DFT results

compound & symmetry & theory & result \\
\hline
YbAs & Fm-3m & revTPSS & unit-cell volume (8 atoms) 187.4 Å³; volume per atom 23.43 Å³ \\
rubidium sodium indium fluoride (Rb$_2$NaInF$_6$) & I4/m, No. 87 & SevenNet-l3i5 (machine-learned potential) & unit-cell volume (Z = 2) 347.2 Å³ \\
Sr$_2$BiSbO$_6$ & C2/m, No. 12 & r2SCAN+D4 & unit-cell volume 293.4 Å³; number of atoms in the cell 20 \\
lithium bromide (LiBr) & R-3m, No. 166 & r2SCAN+D4 & unit-cell volume (hexagonal axes) 304.8 Å³; number of formula units Z 6 \\
tungsten phosphide (WP) & P-6m2, No. 187 & r²SCAN & unit-cell volume (Z = 1) 28.91 Å³ \\
Ba$_4$Tl$_3$InBi$_4$ intermetallic & Cm, No. 8 & MACE-MPA-0+D3(BJ) (machine-learned potential) & unit-cell volume (24 atoms) 927.4 Å³ \\
AgScZrTiTe6 & P312 & r²SCAN & unit-cell volume (10 atoms) 290.7 Å³; volume per atom 29.07 Å³ \\
HgS & P42/mnm & Stillinger-Weber (force field) & unit-cell volume 216.8 Å³; number of atoms in the cell 8 \\